At the r²SCAN level, monoclinic VMnPd3 (C2/c, #15) shows a maximum spin moment within an atomic sphere of 3.99 Bohr magnetons.

At the r²SCAN level, monoclinic LuRuO4 (P2_1/c, #14) shows a maximum spin moment within an atomic sphere of 1.36 Bohr magnetons and an energy of the most stable non-altermagnetic spin configuration with respect to the most stable altermagnetic one of -1.8 meV per magnetic atom.

At the r²SCAN level, Ca2GdO3 (P-3m1) shows a maximum spin moment within an atomic sphere of 6.96 Bohr magnetons.

According to r2SCAN+rVV10, C8H10MnN4O6 (P21/c) has a maximum spin moment within an atomic sphere of 4.24 Bohr magnetons, a mean spin-splitting energy over the uppermost 1 eV of the occupied bands of 0.003 eV, a splitting between spin-up and spin-down bands averaged over the bottom 1 eV of empty states of 0.011 eV and an energy of the most stable non-altermagnetic spin configuration with respect to the most stable altermagnetic one of -0.1 meV per magnetic atom.

According to r2SCAN+U, monoclinic FeAu3O6 (C2/m, #12) has a maximum spin moment within an atomic sphere of 3.95 Bohr magnetons.

According to r²SCAN, orthorhombic AgCrGeS3 (Cmcm, #63) has a maximum spin moment within an atomic sphere of 2.71 Bohr magnetons, a mean spin-splitting energy over the uppermost 1 eV of the occupied bands of 0.042 eV, a splitting between spin-up and spin-down bands averaged over the bottom 1 eV of empty states of 0.049 eV and an energy of the most stable non-altermagnetic spin configuration with respect to the most stable altermagnetic one of 1.2 meV per magnetic atom.

At the r2SCAN+U+rVV10 level, monoclinic CsCoMnCl6 (C2, #5) shows a maximum spin moment within an atomic sphere of 3.80 Bohr magnetons.

At the r2SCAN+U level, monoclinic BaCuO2 (C2/m, #12) shows a maximum spin moment within an atomic sphere of 0.45 Bohr magnetons.

At the r²SCAN level, tetragonal Y2VPt9 (P4/mmm, #123) shows a maximum spin moment within an atomic sphere of 1.35 Bohr magnetons.

According to r²SCAN, Ba2CoCuN (P4/mmm) has a maximum spin moment within an atomic sphere of 1.37 Bohr magnetons.